DFT results

At the PET-OMAD-S+D3(BJ) (machine-learned potential) level, Al<sub>2</sub>SeS [R3m] shows a cell volume V (hexagonal axes) of 261.8 Å³ and a number of formula units Z of 3.
At the TPSS level, CaZrP<sub>2</sub> [R-3m] shows a cell volume V (hexagonal axes, Z = 3) of 254.8 Å³.
At the PBEsol level, ordered ZnZr<sub>0.5</sub>Ti<sub>0.5</sub> [P4mm] shows a cell volume V (4 atoms) of 66.25 Å³ and a volume per atom of 16.56 Å³.
According to r²SCAN+rVV10, Ca<sub>3</sub>EuO<sub>4</sub> [P4/mmm] has a cell volume V (8 atoms) of 114.3 Å³.
At the PBEsol level, Ti<sub>2</sub>Al [P-62m] shows a cell volume V (Z = 2) of 97.98 Å³.
At the rev-vdW-DF2 level, SnGeS<sub>3</sub> [P2<sub>1</sub>/c] shows a cell volume V of 489.6 Å³ and a number of formula units Z of 4.
According to r²SCAN, VZrCN [I4<sub>1</sub>md] has a cell volume V (Z = 4) of 173.0 Å³.
At the PBE level, ordered Cs<sub>0.5</sub>Rb<sub>1.5</sub>Se<sub>3</sub> [Cm] shows a cell volume V of 731.6 Å³ and a number of atoms in the cell of 20.
According to MACE-MPA-0 (machine-learned potential), orthorhombic Ba₂AuN [Cmcm] has a cell volume V of 457.9 Å³ and a number of atoms in the cell of 16.
At the SevenNet-0+D3(BJ) (machine-learned potential) level, Zn2NCl [P3m1] shows a cell volume V of 68.20 Å³ and a number of atoms in the cell of 4.
According to r²SCAN+rVV10, C<sub>7</sub>H<sub>8</sub>CuIN<sub>2</sub>O [P-1] has a cell volume V (40 atoms) of 429.2 Å³.
According to SevenNet-l3i5 (machine-learned potential), Hf<sub>2</sub>CN [P2/m] has a cell volume V (12 atoms) of 145.8 Å³.
At the r²SCAN+rVV10 level, MgHgBr<sub>2</sub> [R-3m] shows a cell volume V (hexagonal axes) of 383.2 Å³ and a number of formula units Z of 3.
At the r²SCAN level, LuInF6 [R-3] shows a cell volume V (hexagonal axes, Z = 3) of 424.6 Å³.
According to SevenNet-0 (machine-learned potential), LuInSe<sub>2</sub> [Amm2] (remark: doubtful: it relaxed to a cell whose proportions differ from the given one's by over 8%) has a cell volume V of 196.0 Å³, a number of atoms in the cell of 8 and a volume per atom of 24.50 Å³.
According to r²SCAN, LiPd<sub>2</sub>InO<sub>6</sub> [C2/m] has a cell volume V of 246.6 Å³ and a number of atoms in the cell of 20.
According to PET-OMat-S (machine-learned potential), MnNi2Pd2Cu3 [P4mm] has a cell volume V of 101.1 Å³, a number of atoms in the cell of 8 and a volume per atom of 12.64 Å³.
At the HSE06 level, LiLuSeS [P1] shows a cell volume V of 250.1 Å³, a number of atoms in the cell of 12 and a volume per atom of 20.84 Å³.
According to r²SCAN, plutonium dodecaboride [Fm-3m] has a cell volume V (52 atoms) of 416.5 Å³ and a volume per atom of 8.009 Å³.
According to LDA, GeScSbS<sub>4</sub> [R3m] has a cell volume V (hexagonal axes, Z = 3) of 431.4 Å³.
At the r²SCAN level, Li<sub>2</sub>BaSrSb<sub>2</sub> [P-3m1] shows a cell volume V of 180.3 Å³, a number of formula units Z of 1 and a volume per atom of 30.05 Å³.
According to r²SCAN, beryllium [P6<sub>3</sub>/mmc] has a cell volume V (2 atoms) of 15.80 Å³.
At the r²SCAN level, Ti<sub>8</sub>Mo<sub>3</sub>N<sub>12</sub> [C2/m] shows a cell volume V of 905.3 Å³, a number of atoms in the cell of 92 and a volume per atom of 9.840 Å³.
According to r²SCAN, LuYTi<sub>4</sub>Si<sub>2</sub> [Amm2] has a cell volume V (16 atoms) of 310.4 Å³ and a volume per atom of 19.40 Å³.
According to PET-MAD-S 1.6 (machine-learned potential), ordered In<sub>0.25</sub>Al<sub>0.75</sub>Sb [I4/mmm] has a cell volume V (16 atoms) of 395.1 Å³ and a volume per atom of 24.70 Å³.
At the PBEsol level, Ti<sub>4</sub>S<sub>7</sub>Se [R3m] shows a cell volume V (hexagonal axes) of 678.5 Å³, a number of formula units Z of 3 and a volume per atom of 18.85 Å³.
At the PBEsol level, WRh [Pmma] shows a cell volume V of 57.74 Å³ and a number of formula units Z of 2.
At the r²SCAN level, Nb2VN3 [P-62m] shows a cell volume V (6 atoms) of 60.66 Å³.
According to SevenNet-0 (machine-learned potential), TiVO4 [Pmma] has a cell volume V (12 atoms) of 139.5 Å³.
According to PET-OMAD-S (machine-learned potential), CaSnSb2 [I-42d] has a cell volume V of 557.7 Å³, a number of formula units Z of 4 and a volume per atom of 34.86 Å³.
According to SevenNet-0 (machine-learned potential), AuCu<sub>2</sub>Ti [F-43m] has a cell volume V of 234.1 Å³ and a number of atoms in the cell of 16.
According to r²SCAN, SrTaSO<sub>7</sub> [P-1] has a cell volume V (Z = 8) of 1081 Å³.